lanthanum platinum gallium arsenide (La$_{2}$Pt$_{4}$Ga$_{3}$As) [P$\bar{4}$m2, tetragonal] | DFT-r2SCAN | real part ε$_{1}$ of the complex permittivity for 633 nm light -3.6 | imaginary part of the relative permittivity at 633 nm 13
Ti-Fe-Co compound Ti$_{2}$FeCo [P4/mmm, tetragonal] | DFT-r2SCAN | real part ε$_{1}$ of the complex permittivity for 633 nm light 7.6 | imaginary part of the relative permittivity at 633 nm 25